Calculated properties

crystal  system  method  remark  Eb ((Mg_Hf-Hᵢ)⁺ formed from Mg_Hf⁰ + Hᵢ⁺, > 0 is attractive) [eV]
ferroelectric orthorhombic HfO₂  magnesium dopant on a hafnium site next to a hydrogen interstitial  r2SCAN meta-GGA  the host may rearrange around Mg_Hf–H_i(+1); the host may rearrange around Mg_Hf(0)  0.66